Computed values

We ran r²SCAN on MgRh2In2 (Imma) and found that its shortest Rh–In distance is 2.67 Å and its shortest Mg–Rh distance is 2.72 Å.
When C$_{14}$H$_8$Br$_2$ (C2/c, #15) is calculated with r2SCAN+rVV10, the shortest C–H distance is 1.08 Å, the C–C nearest-neighbor distance is 1.36 Å and the shortest C–Br distance is 1.89 Å.
When CsI$_5$ (Cmcm, #63) is calculated with r2SCAN+rVV10, the I–I nearest-neighbor distance is 2.81 Å and the shortest Cs–I distance is 3.77 Å.
When CaRuBO5 (C2/c) is calculated with r²SCAN, the shortest B–O distance is 1.48 Å, the shortest Ru–O distance is 1.85 Å and the shortest Ca–O distance is 2.24 Å.
We ran r²SCAN on Sc$_2$Ni$_3$Ru (P6$_3$/mmc, #194) and found that its Ni–Ni nearest-neighbor distance is 2.39 Å, its shortest Ni–Ru distance is 2.52 Å and its shortest Sc–Ru distance is 2.85 Å.
When C12H14N2O4S (Pc) is calculated with r2SCAN+rVV10, the shortest H–O distance is 1.01 Å, the shortest H–N distance is 1.02 Å, the shortest C–H distance is 1.08 Å, the shortest C–O distance is 1.22 Å, the shortest C–N distance is 1.32 Å and the C–C nearest-neighbor distance is 1.37 Å.
When TmCoGa5 (P4/mmm) is calculated with r²SCAN, the shortest Co–Ga distance is 2.44 Å, the Ga–Ga nearest-neighbor distance is 2.55 Å and the shortest Tm–Ga distance is 2.94 Å.
We ran r²SCAN on LiCaMgSiN$_3$ (C2/m, #12) and found that its shortest Si–N distance is 1.72 Å, its shortest Li–N distance is 2.01 Å, its shortest Mg–N distance is 2.06 Å and its shortest Ca–N distance is 2.49 Å.
We ran r2SCAN+U on Ni$_2$PdNpO$_8$ (Cmmm, #65) and found that its shortest Pd–O distance is 1.95 Å, its shortest Ni–O distance is 1.96 Å and its shortest Np–O distance is 2.01 Å.
We ran r²SCAN on TaCrAl (Imma) and found that its Cr–Cr nearest-neighbor distance is 2.46 Å, its shortest Cr–Al distance is 2.52 Å and its shortest Ta–Al distance is 2.93 Å.
We ran r²SCAN on Ce2PuHf3N6 (C2/m) and found that its shortest Hf–N distance is 2.24 Å, its shortest Pu–N distance is 2.52 Å and its shortest Ce–N distance is 2.53 Å.
We ran r²SCAN on Ir$_3$Sn$_4$ (R-3m, #166) and found that its shortest Ir–Sn distance is 2.64 Å.
When Nb$_3$VB$_7$ (Cmcm, #63) is calculated with r²SCAN, the B–B nearest-neighbor distance is 1.70 Å, the shortest V–B distance is 2.18 Å and the shortest Nb–B distance is 2.38 Å.
We ran r2SCAN+rVV10 on Tl$_5$PSe$_4$Cl$_2$ (Amm2, #38) and found that its shortest P–Se distance is 2.21 Å, its shortest Tl–Cl distance is 3.15 Å and its shortest Tl–Se distance is 3.17 Å.
We ran r²SCAN on Ta$_4$Pt$_5$Sn$_5$ (I-4, #82) and found that its shortest Ta–Pt distance is 2.60 Å and its shortest Pt–Sn distance is 2.67 Å.
When C$_{15}$H$_{16}$N$_2$S (P-1, #2) is calculated with r2SCAN+rVV10, the shortest H–N distance is 1.01 Å, the shortest C–H distance is 1.08 Å, the shortest C–N distance is 1.35 Å, the C–C nearest-neighbor distance is 1.39 Å and the shortest C–S distance is 1.69 Å.
We ran r2SCAN+rVV10 on americium triiodide (AmI$_3$) (Cmcm, #63) and found that its shortest Am–I distance is 3.12 Å.
We ran r²SCAN on EuInGe2O7 (C2) and found that its shortest Ge–O distance is 1.74 Å, its shortest In–O distance is 2.13 Å and its shortest Eu–O distance is 2.28 Å.
We ran r2SCAN+rVV10 on C$_{14}$H$_{16}$N$_4$O$_4$Sn (P-1, #2) and found that its shortest H–C distance is 1.08 Å, its N–N nearest-neighbor distance is 1.28 Å, its shortest N–O distance is 1.28 Å, its C–C nearest-neighbor distance is 1.39 Å and its shortest Sn–C distance is 2.12 Å.
We ran r²SCAN on CmSiO4 (I41/amd) and found that its shortest Si–O distance is 1.63 Å and its shortest Cm–O bond length is 2.31 Å.
When barium monogermanide (BaGe) (I4$_1$/amd, #141) is calculated with r²SCAN, the Ge–Ge nearest-neighbor distance is 2.79 Å and the shortest Ba–Ge distance is 3.37 Å.
When Cd$_3$VCl$_8$ (R-3m, #166) is calculated with r2SCAN+U+rVV10, the shortest V–Cl distance is 2.52 Å and the shortest Cd–Cl distance is 2.62 Å.
We ran r²SCAN on barite-type strontium sulfate and found that its shortest S–O distance is 1.46 Å and its shortest Sr–O distance is 2.52 Å.
When NiHf$_2$S$_4$ (C2/m, #12) is calculated with r²SCAN, the shortest Ni–S distance is 2.38 Å and the shortest Hf–S distance is 2.52 Å.